Calculated properties

1. monoclinic C14H15NO7 [P21]: r2SCAN+rVV10 average electron effective mass 4.40 m_0
2. Y2Ir [Pnma]: r2SCAN average Y Bader charge 1.46 e, average Ir Bader charge -2.93 e
3. trigonal Ac2GeCl2 [P-3m1], temp. 600 K: r2SCAN+rVV10 cubic anharmonic force as a percentage of the harmonic force at classical thermal displacements 29, percent of heat-carrying phonon scattering due to four-phonon processes 12, coherence contribution to lattice thermal conductivity in percent 8
4. NaAg2AsO4 [I-42m], (100) surface, 12.3 Å film: PBEsol specific surface energy 0.62 J m⁻²